Computed values

Crystal	Symmetry	Functional	Remark	Result
Al2As3Ga	R3	HSE06	-	cell volume (hexagonal axes, Z = 6) 826.1 Å³
AuCaSr2	P4mm	SevenNet-0 (machine-learned potential)	-	cell volume 150.6 Å³; number of formula units Z 1; volume per atom 37.66 Å³
AsCoTa	P-62m	r2SCAN	-	cell volume 124.6 Å³; number of formula units Z 3
Pt6Ag3AuCu4	P1	PET-OMAD-S (machine-learned potential)	-	cell volume 202.5 Å³; number of formula units Z 1
GaLa3N	R-3c	r2SCAN	-	cell volume (hexagonal axes, 30 atoms) 779.4 Å³; volume per atom 25.98 Å³
LuTaO4	I41/a	r2SCANh	-	cell volume 283.2 Å³; number of atoms in the cell 24
Zr2Ga	I4/mcm	r2SCAN	-	cell volume 244.2 Å³; number of formula units Z 4; volume per atom 20.35 Å³
Bi2Ca4O2Sr	Pmm2	HSE06	-	cell volume (9 atoms) 226.6 Å³
Al2AsScTe3	P3m1	r2SCAN+rVV10	-	cell volume 199.9 Å³; number of formula units Z 1
Bi2GaS6Sc	Pm	PBEsol	-	cell volume (10 atoms) 240.1 Å³
SnGe4S3Te2	R3m	r2SCAN	-	cell volume (hexagonal axes) 741.8 Å³; number of formula units Z 3
CoPt2	I4/mmm	MACE-MPA-0 (machine-learned potential)	-	cell volume (Z = 2) 85.75 Å³
Cu2Li2SeTe	P-6m2	WC	doubtful: it relaxed to a cell whose proportions differ from the given one's by over 8%	cell volume 106.6 Å³; number of atoms in the cell 6
Se8Zr5	Cm	r2SCAN	-	cell volume 631.3 Å³; number of atoms in the cell 26
La3Sn2Zn	P4/mmm	LDA	-	cell volume (6 atoms) 164.2 Å³
Cs2TlCl3	Immm	LDA	-	cell volume (Z = 2) 423.4 Å³